r2SCAN+rVV10 with HSE06 band edges run on CF/HfS₃ vdW heterojunction finished: conduction band lineup (CF measured from HfS₃) = 0.480 eV
DFT (PBEsol) run on IrSrZn₂ in R3m finished: ΔHf = -0.24 eV per atom
r2SCAN+rVV10 run on Ba₂BiFeS₅ in Pnma finished: b-axis electron effective mass = 1.6 m_e, electron effective mass along c = 9.4 m_e, me*[100] = 15 m_e
DFT (PBEsol) run on H₆MgSn in P312 finished: ΔHf = 0.18 eV per atom
r2SCAN meta-GGA run on LaO₃Pt in C2/m finished: distance to the convex hull = 52 meV atom⁻¹, E_coh per atom = 5.81 eV per atom, volumetric mass density = 9.32 g/cm3, SOC-corrected formation energy = -2.194 eV per atom
r2SCAN meta-GGA run on PPtTm in P6̄m2 finished: stiffness coefficient c11 = 257 GPa, stiffness coefficient c12 = 178 GPa, stiffness coefficient c13 = 83.9 GPa, stiffness coefficient c33 = 165 GPa, stiffness coefficient c44 = 54.7 GPa
PBEsol+SOC run on Co₄NiSc₅ in P4/mmm finished: near-Fermi-level density of states (DOS, window half-width ≈ 0.2 eV) = 0.533 states/eV per atom, maximum atom-resolved spin moment = 0.557 Bohr magnetons, maximum absolute local orbital moment = 0.029 Bohr magnetons
HSE06 hybrid DFT run on Bi₂O₃ in Pbcn finished: calculated direct band gap = 3.10 eV, calculated band gap including spin-orbit coupling = 2.87 eV, calculated minimum direct band gap with spin-orbit coupling = 3.01 eV [measured: Bi2O3 (α, monoclinic, P21/c): band gap = 2.8 eV; Bi2O3 (β, tetragonal, P-421c): band gap = 2.58 eV]
DFT (PBEsol) run on Cs₂H₄Mg in I4/mmm, [100] axis strained uniaxially by +1.6% finished: softest optical mode frequency at q = 0 (negative if unstable) = 61.80 cm-1
r2SCAN meta-GGA run on CuF₅Pd in Immm finished: distance to the convex hull = 63 meV atom⁻¹, E_coh per atom = 3.34 eV per atom, volumetric mass density = 4.82 g/cm3
r2SCAN meta-GGA run on O₅Sb₂ in Pbam finished: distance to the convex hull = 65 meV atom⁻¹, E_coh per atom = 4.11 eV per atom, volumetric mass density = 6.31 g/cm3, SOC-corrected formation energy = -1.338 eV per atom [measured: O5Sb2 (C2/c): density = 6.7 g/cm³; O5Sb2 (cubic): cohesive energy = 4.0952 eV per atom (0 K), formation enthalpy = -234.4 kcal/mol (298 K)]
HSE06 hybrid DFT run on cassiterite (O₂Sn), Hᵢ–Sb_{Sn} (remark: shallow levels aren't counted) finished: energetically favoured charge state throughout the gap = 2 e
r2SCANh run on Al₁₅BiN₁₆O₁₆Zn₁₆ in Cm finished: volume per atom = 11.2 Å³/atom
r2SCAN+rVV10 run on C₁₆H₁₀O₄ in P2₁/c finished: distance to the convex hull = 326 meV atom⁻¹, E_coh per atom = 5.39 eV per atom, volumetric mass density = 1.53 g/cm3
r2SCAN meta-GGA run on Ag₈Cr₃I₂O₁₂ in P6₃/m finished: hole effective mass in the ab plane = 2.4 m_e, hole effective mass along the c axis = 2.3 m_e
r2SCAN+rVV10 with HSE06 band edges run on Fm3̄m Au(110)/F4̄3m ZnSe(110) (remark: this method failed a lab check: a barrier's change between two metals on one substrate) finished: electron Schottky barrier = 1.17 eV, hole Schottky barrier = 1.17 eV [measured: Au on ZnSe: Schottky barrier for electrons = 1.36 eV (300 K, n-type), Schottky barrier for holes = 1.34 eV (interface Fermi level above valence band maximum)]
r2SCAN+rVV10 run on C₄H₆O₂S₄ in P1̄ finished: conduction-band effective mass = 4.30 m_e
r2SCAN meta-GGA run on chalcocyanite (CuO₄S) finished: spacing between the uppermost valence band and the next one of like spin = 0.00 eV
r2SCAN meta-GGA run on ordered LiTa₀.₅Nb₀.₅O₂ in P6̄m2, T = 600 K finished: median group speed of heat-carrying modes in the direction of poorest heat conduction = 3.0 km s⁻¹, median heat-carrier lifetime in the least thermally conductive direction = 14 ps
r2SCAN meta-GGA run on GaMg₆Sn₂ in Immm finished: density of states at the Fermi level = 0.29 per eV per atom
r2SCAN with HSE06 band edges run on MgO₇S₂ in P1̄, N_{O} defect, on the 2i (0.22, 0.52, 0.86) site finished: zero-phonon transition energy for electron capture by the q = 0 defect = 4.87 eV, Franck–Condon shift for electron capture at charge 0 = 1.39 eV, average phonon energy ⟨ħω⟩ for electron trapping at a defect of charge 0 = 97 meV, lower-bound Huang-Rhys factor for capture of an electron by the defect with charge 0 = 14.3, classical barrier for nonradiative electron capture in the 0 charge state = 2.18 eV, luminescence band maximum for radiative capture of an electron by the defect with charge 0 = 3.48 eV
r2SCAN meta-GGA run on N₂Pb₃Sr₉ in P3̄m1 finished: volume per atom = 31.8 Å³/atom
DFT-LDA run on BiCd₂O₆Sc in R3, in the ScZn₂BiO₆ lattice finished: calculated E_gap = 1.61 eV
r2SCAN+rVV10 run on I₂Pd₂S in I4₁/amd finished: volume per atom = 29.8 Å³/atom
r2SCAN+rVV10 run on Ca₃Rh in Cmcm finished: calculated E_gap = 0.00 eV
HSE06 hybrid DFT run on N₃ScW in P2₁/m, Vac_{Sc} defect finished: (2+/3+) thermodynamic transition level above the valence band edge = 1.35 eV, (2+/3+) thermodynamic transition level below the conduction band edge = 1.24 eV
r2SCAN+rVV10 with HSE06 band edges run on CsNaTe in P4/nmm, Sr_{Cs} defect, under the most favorable growth conditions for the defect finished: formation energy at the VBM for charge state +1 = -1.38 eV, formation energy at the VBM for charge state 0 = 1.46 eV
OFR2 run on Ta4Cr in I4/m finished: near-Fermi-level density of states (DOS, window half-width ≈ 0.2 eV) = 1.106 states/eV per atom
r2SCAN meta-GGA run on NbPd4Pt4 in I4/mmm finished: density of states at the Fermi level = 0.95 per eV per atom
r2SCAN+U run on MgMnV(PO4)2F2 in P1 finished: P–O nearest-neighbor distance = 1.51 angstrom, V–F nearest-neighbor distance = 1.85 angstrom, Mn–O nearest-neighbor distance = 1.88 angstrom, Mg–F nearest-neighbor distance = 1.91 angstrom
r2SCAN+rVV10 run on BiCdCl₆In in P3̄1c finished: conduction-band effective mass = 1.10 m_e
r2SCAN meta-GGA run on AsGa₃SeTe₂ in Cm finished: powder d_eff = 82.5 pm/V, maximum second-order NLO coefficient d for co-polarized fundamental and SH waves = 124 pm/V, Miller's delta = 0.134 pm/V